{"compound": "B3 calcium selenide", "method": "r²SCAN-L", "volume [Å³ per atom]": 34.8}
{"compound": "MgP6N12H4", "space_group": "Cmce", "method": "r2SCAN meta-GGA", "distance to the convex hull [meV atom⁻¹]": 0.0, "E_coh [eV per atom]": 4.48, "density ρ [g/cc]": 2.89}
{"compound": "cubic Cr-Fe-Al compound CrFeAl2", "space_group": "Fm-3m", "method": "r2SCAN meta-GGA", "volume-specific absorption cross-section σ_abs/V of a small sphere in H₂O (400–700 nm) [μm²/μm³]": 14, "volume-specific absorption cross-section σ_abs/V of a small sphere in H₂O (700–1350 nm) [μm²/μm³]": 9.5}
{"compound": "monoclinic MgPa2Sb2N2", "space_group": "C2/m", "method": "HSE06 hybrid DFT", "computed smallest valence-to-conduction band separation at the same k-point [eV]": 0.46, "computed band gap in the presence of spin-orbit coupling [eV]": 0.30, "computed SOC-corrected minimum direct gap [eV]": 0.32}
{"compound": "hexagonal V-Ru-Ga compound VRuGa", "space_group": "P6_3/mmc", "system": "lattice parameters set to VNiGa values", "method": "r2SCAN meta-GGA", "DOS near EF (about ±0.2 eV) [states/eV per atom]": 0.569, "polycrystalline shear modulus in the Voigt-Reuss-Hill approximation [GPa]": 73.90, "modulus of elasticity (Hill average) [GPa]": 205.3, "stiffness matrix element C11 [GPa]": 534.8, "stiffness matrix element C12 [GPa]": 332.0, "stiffness matrix element C13 [GPa]": 151.2}
{"compound": "monoclinic osmium oxide Os2O5", "space_group": "C2/c", "method": "r2SCAN meta-GGA", "distance to the convex hull [meV atom⁻¹]": 0.0, "E_coh [eV per atom]": 5.44, "density ρ [g/cc]": 10.05, "formation energy E_f calculated with spin–orbit coupling (SOC) [eV per atom]": -1.095}
{"compound": "tetragonal Sc4Si2N", "space_group": "I4/mmm", "method": "r2SCAN meta-GGA", "mean Bader charge on scandium atoms [e]": 1.58, "mean Bader charge on silicon atoms [e]": -2.18, "mean Bader charge on nitrogen atoms [e]": -1.95}
{"compound": "Ta2S8I", "space_group": "I422", "method": "r²SCAN+rVV10", "L* (CIELAB colour)": 62, "colour parameter a*": -4, "yellowness (b*)": -7, "metric chroma C*ab": 8}
{"compound": "rhombohedral Sr3Al2Se6O18", "space_group": "R-3c", "method": "r2SCAN meta-GGA", "effective mass of holes in the a–b plane [mₑ]": 9.1, "hole effective mass along c [mₑ]": 31}
{"compound": "trigonal Ti-Ag-Cu compound TiAg4Cu5", "space_group": "P3m1", "method": "EAM (force field)", "stiffness matrix element C44 [GPa]": 28.75, "isotropic Poisson ratio (VRH)": 0.372, "polycrystalline longitudinal sound velocity [km/s]": 4.157, "speed of sound (shear waves, polycrystal) [km/s]": 1.879, "ΘD (elastic) [K]": 255.6}
{"compound": "tetragonal Ru-Ga compound RuGa3(100) surface", "space_group": "P4_2/mnm", "system": "2 Ga termination above RuGa2, from the bulk band edges", "method": "HSE06 hybrid DFT", "valence band maximum below the vacuum level [eV]": 4.50}
{"compound": "monoclinic URb2I2Br4", "space_group": "C2/m", "method": "r²SCAN+U", "distance to the convex hull [meV atom⁻¹]": 6, "density ρ [g/cc]": 4.38}
{"compound": "orthorhombic MgSiAsP", "space_group": "I2_12_12_1", "system": "P vacancy (V_P), at the allowed chemical potentials that minimize its formation energy", "method": "r²SCAN with HSE06 band edges", "remark": "further charges may be stable", "formation energy (EF = Eg/2) [eV]": 2.77}
{"compound": "orthorhombic barium strontium germanide BaSrGe", "space_group": "Pnma", "method": "r²SCAN shifted to the HSE06 gap", "na(589 nm)": 3.56, "refractive index along the b axis at 589 nm": 3.46, "RI at 589 nm (along c)": 4.32}
{"compound": "tetragonal scandium rhodium germanide ScRh2Ge(001) surface", "space_group": "I4/mmm", "system": "a half-occupied layer of ScGe termination above 2 Rh", "method": "r2SCAN meta-GGA", "average surface stress (fxx + fyy)/2 (positive in tension) [N/m]": 1.1}
{"compound": "orthorhombic Zr-Ag-Ga-Al compound ZrAgGaAl", "space_group": "Pmmm", "method": "r2SCAN meta-GGA", "interband imaginary permittivity ε″ at 0.5 eV": 25, "interband imaginary permittivity ε″ at 0.75 eV": 22, "interband imaginary permittivity ε″ at 1 eV": 21, "interband imaginary permittivity ε″ at 1.25 eV": 19, "interband imaginary permittivity ε″ at 1.5 eV": 17, "interband imaginary permittivity ε″ at 2 eV": 16}
{"compound": "Ba3Hf4Ta4O21", "space_group": "P3c1", "system": "temperature: 300", "method": "r2SCAN meta-GGA", "relative weight of four-phonon processes in the scattering of heat-conducting phonons at 300 K (r2SCAN Boltzmann transport) [%]": 19.2, "Λ at κ_cum/κL = 0.5 (r2SCAN phonon BTE, 300 K) [nm]": 2.8}
{"compound": "Sc2AuZn3", "space_group": "Fmmm", "method": "r2SCAN meta-GGA", "bulk elastic modulus [GPa]": 96}
{"compound": "trigonal yttrium aluminum germanide YAl2Ge2", "space_group": "P-3m1", "system": "neutral Y vacancy (V_Y), Y-rich", "method": "r2SCAN meta-GGA", "unrelaxed defect formation energy [eV]": 2.29}
{"compound": "orthorhombic Sr-Ag-Al compound Sr2Ag2Al", "space_group": "Immm", "method": "DFT (PBEsol)", "wavenumber of the lowest-lying optical phonon at the Brillouin zone centre (negative if imaginary) [cm-1]": 82.48}
{"compound": "a-Ga0.9Lu0.1O1.09N0.27/GaN", "method": "r²SCAN with hybrid band edges", "remark": "a learned potential made the glass", "hole barrier height [eV]": 0.38}
{"compound": "amorphous SiO2/largely crystalline HfO2 with an oxide layer whose cations are 75% Pr and 25% P", "method": "r2SCAN meta-GGA", "remark": "a learned potential made the glass", "Vth change [V]": -0.484, "increase in stack thickness [Å]": 3.004, "energy per cation relative to the crystalline oxide [eV]": -0.746}
{"compound": "monoclinic indium gallium antimonide InGa2Sb3", "space_group": "Cc", "method": "HSE06+D3", "formation energy per atom [eV per atom]": -0.16}
{"compound": "monoclinic strontium aluminum niobium oxide Sr4AlNbO8", "space_group": "P2_1/c", "system": "Ni-for-Nb substitution (Ni_Nb)", "method": "r²SCAN with HSE06 band edges", "ε(+1/0) − Ev [eV]": 0.95, "donor ionization energy (+1/0) [eV]": 3.66, "acceptor ionization energy (0/-1) [eV]": 1.03, "Ec − ε(0/-1) [eV]": 3.57, "ε(-1/-2) − Ev [eV]": 2.56, "Ec − ε(-1/-2) [eV]": 2.05}